Formula & Symmetry & Theory & Result \\
\hline
Mn2GaS4 & Fd-3m & DFT-r2SCAN & mean Mn Bader volume 10.5 Å3; mean Ga Bader volume 13.1 Å3; mean S Bader volume 24.8 Å3 \\
NaYbAsS4 & Ama2, No. 40 & DFT-r2SCAN & mean Na Bader volume 9.6 Å3; mean Yb Bader volume 16.8 Å3; mean As Bader volume 14.2 Å3; mean S Bader volume 29.6 Å3 \\
CrNi2Cu & P4/mmm & DFT-r2SCAN & mean Cr Bader volume 10.2 Å3; mean Ni Bader volume 11.8 Å3; mean Cu Bader volume 11.0 Å3 \\
La2Ag3Sn6 & Cmcm, No. 63 & DFT-r2SCAN & mean La Bader volume 24.1 Å3; mean Ag Bader volume 22.0 Å3; mean Sn Bader volume 28.5 Å3 \\